Simulation summary

[r²SCAN+rVV10] monoclinic C7H6Cl2N4 (space group P2_1/c): number of 3p electrons per chlorine atom in filled states = 5.1, mean energy of the filled chlorine 3p states measured from the valence band edge = -2.60 eV
[r²SCAN] BaLa3Ru (space group Amm2): number of 4d electrons per ruthenium atom in filled states = 7.4, mean energy of the filled ruthenium 4d states measured from the Fermi level = -2.38 eV